Calculated properties

r2SCAN with spin–orbit coupling gives NiPd₂Cu₃ (space group No. 123) an orbital magnetic moment of nickel with spins along c of 0.065 μ_B and a Ni orbital magnetic moment (spin quantization axis along a) of 0.060 μ_B.